DFT results

r²SCAN predicts that the strontium palladium rhodium nitride Sr2PdRhN2 in Pmmm, No. 47 has a reflectance (450 nm) of 32 %, a reflectance (550 nm) of 27 %, a reflectance (633 nm) of 41 % and a reflectance (650 nm) of 44 %.
r²SCAN predicts that the thulium nickel germanide TmNiGe2 in Cmcm, No. 63 has a reflectance (450 nm) of 48 %, a reflectance (550 nm) of 48 %, a reflectance (633 nm) of 49 % and a reflectance (650 nm) of 49 %.
r²SCAN predicts that the dysprosium nickel arsenide DyNi4As2 in P42/mnm, No. 136 has a reflectance (450 nm) of 43 %, a reflectance (550 nm) of 47 %, a reflectance (633 nm) of 53 % and a reflectance (650 nm) of 53 %.
r²SCAN gives intermetallic Mg2GaSn in P4/mmm, No. 123 a reflectance (450 nm) of 75 %, a reflectance (550 nm) of 75 %, a reflectance (633 nm) of 67 % and a reflectance (650 nm) of 67 %.
r²SCAN predicts that SrScPd2 in P4/mmm has a reflectance (450 nm) of 39 %, a reflectance (550 nm) of 55 %, a reflectance (633 nm) of 62 % and a reflectance (650 nm) of 62 %.
r²SCAN predicts that Fe4RhPd in F-43m has a reflectance (450 nm) of 60 %, a reflectance (550 nm) of 54 %, a reflectance (633 nm) of 57 % and a reflectance (650 nm) of 57 %.
r²SCAN predicts that the calcium cobalt boride CaCoB4 in Pbam, No. 55 has a reflectance (450 nm) of 41 %, a reflectance (550 nm) of 46 %, a reflectance (633 nm) of 44 % and a reflectance (650 nm) of 44 %.
r²SCAN predicts that ordered Mg1.5Zn1.5Au in Cmcm, No. 63 has a reflectance (450 nm) of 72 %, a reflectance (550 nm) of 70 %, a reflectance (633 nm) of 72 % and a reflectance (650 nm) of 74 %.
r²SCAN predicts that the calcium gold antimonide CaAuSb in P63mc, No. 186 has a reflectance (450 nm) of 55 %, a reflectance (550 nm) of 59 %, a reflectance (633 nm) of 54 % and a reflectance (650 nm) of 52 %.
r²SCAN predicts that intermetallic Cu3Zn2 in C2/m, No. 12 has a reflectance (450 nm) of 46 %, a reflectance (550 nm) of 84 %, a reflectance (633 nm) of 94 % and a reflectance (650 nm) of 95 %.
r²SCAN predicts that SrRhAl9 in P63/mmc has a reflectance (450 nm) of 67 %, a reflectance (550 nm) of 64 %, a reflectance (633 nm) of 66 % and a reflectance (650 nm) of 65 %.
r²SCAN predicts that intermetallic MnNi6Rh in P4/mmm, No. 123 has a reflectance (450 nm) of 63 %, a reflectance (550 nm) of 65 %, a reflectance (633 nm) of 65 % and a reflectance (650 nm) of 66 %.
r²SCAN predicts that ordered ZnGa1.5Al0.5 in Cmmm, No. 65 has a reflectance (450 nm) of 89 %, a reflectance (550 nm) of 88 %, a reflectance (633 nm) of 87 % and a reflectance (650 nm) of 86 %.
r²SCAN predicts that intermetallic V2CuGa in P4/mmm, No. 123 has a reflectance (450 nm) of 55 %, a reflectance (550 nm) of 54 %, a reflectance (633 nm) of 51 % and a reflectance (650 nm) of 50 %.
r²SCAN predicts that HfTiV4 in F-43m has a reflectance (450 nm) of 56 %, a reflectance (550 nm) of 60 %, a reflectance (633 nm) of 62 % and a reflectance (650 nm) of 62 %.
r²SCAN predicts that the strontium nitride Sr3N2 in R-3, No. 148 has a reflectance (450 nm) of 27 %, a reflectance (550 nm) of 25 %, a reflectance (633 nm) of 26 % and a reflectance (650 nm) of 27 %.